| formula | symmetry | theory | result |
|---|---|---|---|
| In2Ga2N3Sb | #160 | PET-OMAD-S (machine-learned potential) | min. optical phonon freq. at Γ (imag. as negative) 42.89 cm⁻¹ |
| Li3Ni(PO4)2 | C2/m | r2SCAN+U | computed band gap in the semiconducting spin channel 3.64 eV |
| Cs2CoSiO4 | #36 | r2SCAN+U | computed minimum direct band gap 3.59 eV |
| Sc4Ge5Cl | #63 | r2SCAN+rVV10 | G 58 GPa; Young's modulus of elasticity 142 GPa |